At the r2SCAN+D3(BJ) level, TiSnTaS6 (space group P3m1, no. 156) shows a conventional cell volume of 184.2 Å³ and a number of atoms in the cell of 9.